| crystal | symmetry | case | theory | result |
|---|---|---|---|---|
| Kr | Fm3̄m, No. 225 | pressure: 6 GPa | PET-OMat-S+D3(BJ) (machine-learned potential) | volume 32.5 Å^3/atom |
| barium chromium zirconium oxide Ba₂CrZrO₆ | I4/mmm, No. 139 | - | r2SCAN+U | elastic constant C11 323 GPa; elastic constant C12 106 GPa; elastic constant C13 94.9 GPa; elastic constant C33 297 GPa; elastic constant C44 107 GPa; elastic constant C66 108 GPa |
| Nb-Ni-Al compound NbNi₂Al₅ | I4/mmm, No. 139 | (100) face, d_slab = 3.9 Å | HISS | calculated E_g 0.00 eV |
| barium magnesium bismuth antimonide BaMgBiSb | I4/mmm, No. 139 | - | r2SCAN+rVV10 | wavelength at the reflectance minimum 650 nm; reflectance at the dip 18 % |
| Zr-Cu-In compound Zr₂Cu₂In | P4/mbm, No. 127 | - | r²SCAN | ε_2^inter(3 eV) 14; ε_2^inter(5 eV) 10 |
| Zn-Ga compound Zn₅Ga | Amm2, No. 38 | - | r²SCAN | free-carrier plasma frequency 8.38 eV; RMS Fermi velocity 13.3 ×10⁵ m/s; product of resistivity and mean free path 10.0 ×10⁻¹⁶ Ω m²; plasma frequency along the direction where it is lowest 7.23 eV; Drude plasma energy (maximum over directions) 9.75 eV; ρ × λ (best axis) 8.12 ×10⁻¹⁶ Ω m² |
| magnesium silicide MgSi | Cmcm, No. 63 | - | r²SCAN | ε_2^inter(3 eV) 26; ε_2^inter(5 eV) 7.1 |
| aluminum sulfide Al₁₁S₁₆ | P4̄m2, No. 115 | - | r²SCAN | DOS at E_F 0.11 per eV per atom |